First-principles data

According to PBEsol, Ga2Ag2Se3S (C2, no. 5) has a conventional cell volume (16 atoms) of 372.9 Å³.

At the PBEsol level, BaB2ZrS3O3 (P1) shows a unit cell volume of 173.3 Å³ and a number of atoms in the cell of 10.

At the MS0 level, AgZnPO4 (silver zinc phosphate) (I-4, no. 82) shows a cell volume V (14 atoms) of 201.1 Å³.

According to MACE-MPA-0 (machine-learned potential), SnHfSr2O6 (C2/m, no. 12) has a cell volume V of 275.4 Å³ and a number of atoms in the cell of 20.

At the mBEEF level, In4AlP5 (Imm2) (remark: doubtful: the cell isn't fully relaxed) shows a conventional cell volume of 492.2 Å³, a number of formula units Z of 2 and a volume per atom of 24.61 Å³.

At the r²SCAN level, LaMg3Ga2 (P6/mmm) shows a volume of the unit cell of 138.3 Å³ and a number of formula units Z of 1.

According to PET-OMat (a learned potential that was trained on PBE), at its own relaxed structure and not DFT's, Heusler Ru2HfSn (Fm-3m) has a volume of the unit cell (16 atoms) of 267.2 Å³.

According to r²SCAN, TcCl2F2 (P-421m, no. 113) has a unit cell volume (10 atoms) of 188.9 Å³.

At the PET-OMAD-S (machine-learned potential) level, WC-type tungsten mononitride shows a unit cell volume of 20.21 Å³ and a number of atoms in the cell of 2.

According to PBE, BiInCu6 (Pmm2, no. 25) has a conventional cell volume of 124.4 Å³, a number of atoms in the cell of 8 and a volume per atom of 15.55 Å³.

According to vdW-DF2, VSc3O4Br4 (Fmm2, no. 42) has a unit cell volume (48 atoms) of 1017 Å³.

According to r2SCAN+D3(BJ), SnW2O8 (P-3m1) has a volume of the conventional unit cell of 171.1 Å³ and a number of formula units Z of 1.